First-principles data

compound; symmetry; method; result
LaIrGe2; Immm, #71; r²SCAN; product of resistivity and electron mean free path along the least favourable axis 46.1 ×10⁻¹⁶ Ω m²
Y2Fe2Co15; R-3m; r²SCAN; formation energy from the elements -0.09 eV per atom